Formula  Symmetry  Theory  Remark  Total magnetic moment per formula unit [μB]
Fe5Ca  P6/mmm, No. 191  PBEsol  another spin order may be lower  9.39